Computed values

Holes in RhBO3 (space group R-3c) was studied in r2SCAN with spin–orbit coupling (remark: The undoped crystal's own electrons and holes change the coefficient by 10 μV/K or more up to 10¹⁸ per cm³ at 900 K, and the second set's often at heavier doping and lower temperature too. Those values hang on the gap, and on giving electrons and holes the same relaxation time. r2SCAN usually makes a gap too narrow. HSE06 gives these bands a gap of 3.13 eV), where its Seebeck coefficient S at T = 900 K and doping concentration 1e+18 cm⁻³ equals 824 uV/K, its Seebeck coefficient S at T = 900 K and doping concentration 1e+19 cm⁻³ equals 704 uV/K, its Seebeck coefficient S at T = 900 K and doping concentration 1e+20 cm⁻³ equals 507 uV/K and its Seebeck coefficient S at T = 900 K and doping concentration 1e+21 cm⁻³ equals 308 uV/K.